PET-MAD-S 1.6 (machine-learned potential) gives tetragonal V3Ti (P4/nmm) a volume of the conventional unit cell (8 atoms) of 115.4 Å³ and a volume per atom of 14.43 Å³.

rev-vdW-DF2 predicts that orthorhombic TiOCl (Pmmn) has a unit cell volume of 97.14 Å³ and a number of atoms in the cell of 6.

DFT-PBE predicts that cubic In2ZnSe4 (Fd-3m) has a unit cell volume of 1445 Å³ and a number of atoms in the cell of 56.

DFT-PBE predicts that monoclinic Al4GaN5 (C2/m) has a conventional cell volume of 173.9 Å³ and a number of formula units Z of 2.

rVV10 predicts that MoW3Te8 (Pm) has a unit cell volume of 324.3 Å³, a number of formula units Z of 1 and a volume per atom of 27.03 Å³.

DFT-r2SCAN predicts that GdTa4C5 (I4/m) has a volume of the conventional unit cell (20 atoms) of 238.2 Å³ and a volume per atom of 11.91 Å³.

DFT-r2SCAN gives orthorhombic Ag3As (Pmm2) a cell volume (Z = 1) of 71.47 Å³ and a volume per atom of 17.87 Å³.

optB88-vdW gives AuAsF4 (Cmmm) a unit cell volume (Z = 2) of 201.0 Å³.

MACE-MPA-0 (machine-learned potential) gives hexagonal Zn5Mg (P-6m2) a unit-cell volume (Z = 1) of 97.59 Å³.

DFT-PBEsol predicts that tetragonal Zn2GeO4 (I-42d) has a unit-cell volume (Z = 4) of 338.0 Å³ and a volume per atom of 12.07 Å³.

DFT-r2SCAN gives tetragonal ZnZr2As (P4/nmm) a unit cell volume of 173.9 Å³ and a number of atoms in the cell of 8.

DFT-r2SCAN predicts that InGa2CrSe6 (C2/c) has a conventional cell volume (Z = 4) of 950.8 Å³ and a volume per atom of 23.77 Å³.

DFT-r2SCAN predicts that tetragonal Ru2LuP2 (I4/mmm) has a conventional cell volume (10 atoms) of 151.5 Å³ and a volume per atom of 15.15 Å³.

DFT (LDA) gives BaSrMgH6 (P3m1) a conventional cell volume (Z = 1) of 110.5 Å³.

DFT-PBEsol gives Zr21Si6C6N22 (P-3m1) a unit-cell volume (55 atoms) of 631.4 Å³ and a volume per atom of 11.48 Å³.

DFT-r2SCAN gives orthorhombic InZn3N3 (Pmn2_1) a conventional cell volume of 178.9 Å³ and a number of formula units Z of 2.

DFT-HSE06 predicts that cubic La2BaO4 (Fd-3m) has a unit-cell volume (56 atoms) of 1146 Å³.

HSEsol gives orthorhombic Rh4Eu2AsP3 (Amm2) a unit cell volume of 320.8 Å³ and a number of atoms in the cell of 20.

DFT-r2SCAN gives rhombohedral EuSrO2 (R-3m) a conventional cell volume (hexagonal axes) of 199.9 Å³ and a number of formula units Z of 3.

DFT-r2SCAN gives hexagonal NaK2Sb (P6_3/mmc) a cell volume V (Z = 2) of 300.5 Å³.

r2SCAN+rVV10 gives YInS2 (R3m) a unit-cell volume (hexagonal axes, Z = 3) of 305.5 Å³.

DFT-PBEsol predicts that hexagonal GaNiHf4N2 (P-6m2) has a volume of the unit cell (Z = 1) of 116.6 Å³ and a volume per atom of 14.58 Å³.

MACE-MPA-0 (machine-learned potential) gives orthorhombic Ge3SiO8 (Cmmm) a volume of the unit cell (24 atoms) of 222.6 Å³.

DFT-PBEsol predicts that monoclinic CrNbTe5 (P2_1/m) has a unit cell volume (14 atoms) of 365.5 Å³ and a volume per atom of 26.11 Å³.